Computed values

Q: What does r²SCAN+rVV10 give for monoclinic O$_4$WZn (C2/c) (at a temperature of 600 K)?
A: The frequency below which heat is carried in 100 nm grains (50%) is 65 cm-1 and the frequency below which heat is carried in 100 nm grains (90%) is 352 cm-1.

Q: What does r²SCAN+U give for monoclinic MnO$_8$P$_2$Sn (P2$_1$/m) (at a temperature of 600 K)?
A: The frequency below which heat is carried in 100 nm grains (50%) is 63 cm-1 and the frequency below which heat is carried in 100 nm grains (90%) is 190 cm-1.

Task: estimate the r²SCAN+rVV10 result for orthorhombic AlBa$_2$LaTe$_5$ (Cmc2$_1$) (at a temperature of 300 K).
Answer: frequency below which heat is carried in 100 nm grains (50%) 38 cm-1 and frequency below which heat is carried in 100 nm grains (90%) 102 cm-1

Task: estimate the r²SCAN+rVV10 result for trigonal ordered MgTe$_{0.2}$Se$_{0.8}$ (P3m1) (at a temperature of 300 K).
Answer: frequency below which heat is carried in 100 nm grains (50%) 68 cm-1 and frequency below which heat is carried in 100 nm grains (90%) 113 cm-1

Q: What does r²SCAN+rVV10 give for monoclinic C$_2$N$_2$NiS$_2$ (C2/m) (at a temperature of 300 K)?
A: The frequency below which heat is carried in 100 nm grains (50%) is 79 cm-1.

Task: estimate the r2SCAN result for orthorhombic LaO$_{16}$V$_4$Y$_3$ (C222) (at a temperature of 600 K).
Answer: frequency below which heat is carried in 100 nm grains (50%) 72 cm-1 and frequency below which heat is carried in 100 nm grains (90%) 296 cm-1

Q: What does r²SCAN+U give for monoclinic AgCr$_3$O$_8$ (C2/m) (at a temperature of 300 K)?
A: The frequency below which heat is carried in 100 nm grains (50%) is 86 cm-1 and the frequency below which heat is carried in 100 nm grains (90%) is 298 cm-1.

Task: estimate the r²SCAN+rVV10 result for YPSe3S (P-1) (at 300 K).
Answer: frequency below which heat is carried in 100 nm grains (50%) 37 cm-1 and frequency below which heat is carried in 100 nm grains (90%) 124 cm-1